First-principles data

crystal  symmetry  theory  mean Bader basin volume (Ca) [Å³]  mean Bader basin volume (Cr) [Å³]  mean Bader basin volume (P) [Å³]  mean Bader basin volume (O) [Å³]
CaCr₂O₁₄P₄  P1, #1  r2SCAN+U  12.2  7.8  2.7  14.6